1. YTaSi in P4/nmm: DFT (r2SCAN) relative change in magnetic moment per unit volumetric strain, (dM/M)/(dV/V) 0.46, hydrostatic bulk modulus 112 GPa